Simulation summary

HSE gives MoLa₂O₅ (space group No. 83) a theoretical bandgap energy of 1.37 eV.
HSE06+SOC predicts that Ru3Al2Si3 (space group P-1) has an undoped conductivity σ divided by scattering time τ at 300 K of 1.5e-05 ×10¹⁸ per Ω m s, an undoped conductivity σ divided by scattering time τ at 600 K of 0.019 ×10¹⁸ per Ω m s and an undoped conductivity σ divided by scattering time τ at 900 K of 0.28 ×10¹⁸ per Ω m s.
r²SCAN gives GaPtSc₄O (space group No. 63) an average interband contribution to Im(ε) in the 800–2500 nm range of 25.
r²SCAN predicts that Zr3Cu4Si2 on CdSe(000-1) has a specific interfacial energy of -0.26 J m⁻².
r²SCAN gives InLa₁₂Si₅ (space group No. 71) a DOS at the Fermi level of 0.81 per eV per atom.
r²SCAN gives C15 Ni₂Pu a ρ_calc of 13.5 g cm⁻³. In the lab, Ni2Pu (Fd-3m) shows a density of 13.1 g/cm³ (Cu2Mg type, X-ray).
r2SCAN+U shifted to the HSE06 gap gives MgCrSi2O6 (space group Pbca) an index of refraction along a at a wavelength of 589 nm of 1.70, a real part of the refractive index for E ∥ b at 589 nm of 1.70 and a n (E ∥ c, λ = 589 nm) of 1.68.
r²SCAN gives langasite-type HfGa₅La₃O₁₄ an incompressibility of 136 GPa.
r2SCAN+rVV10 gives MgCu₂Cs₂Br₆ (space group No. 12) an absolute value of the nuclear quadrupole coupling constant of copper of 57.8 MHz, a highest-frequency Cu NQR line of 28.9 MHz, a principal EFG component V_zz at the Mg site of 0.054 ×10²¹ V/m², an electric field gradient asymmetry η at the magnesium nucleus of 0.55, an absolute value of the nuclear quadrupole coupling constant of magnesium of 0.257 MHz and a highest-frequency Mg NQR line of 0.073 MHz.
r²SCAN gives NpAg₂Li₃S₆ (space group No. 12) an average Bader charge of Li of 0.90 e, an average Bader charge of Ag of 0.55 e, an average Bader charge of Np of 2.02 e and an average Bader charge of S of -0.97 e.
GGA-PBEsol predicts that Ga₂Mn₂Y₂Ge (space group No. 12) has a formation energy from the elements of -0.38 eV per atom.
r2SCAN+rVV10 predicts that Rb6HgS4 (space group P63mc) has a r.m.s. amplitude of thermal vibration of Rb along the c-axis at T = 298 K of 0.172 Å, a root-mean-square displacement of rubidium perpendicular to the c axis at 298 K of 0.157 Å, a r.m.s. amplitude of thermal vibration of Hg along the c-axis at T = 298 K of 0.150 Å, a root-mean-square displacement of mercury perpendicular to the c axis at 298 K of 0.131 Å, a r.m.s. amplitude of thermal vibration of S along the c-axis at T = 298 K of 0.150 Å and a root-mean-square displacement of sulfur perpendicular to the c axis at 298 K of 0.138 Å.